First-principles data

Crystal  Symmetry  System  Functional  Remark  Top optical phonon [cm⁻¹]
BiScS2  C2/c, monoclinic  -1.6% strain applied along the [010] axis  DFT (PBEsol)  without LO-TO splitting  363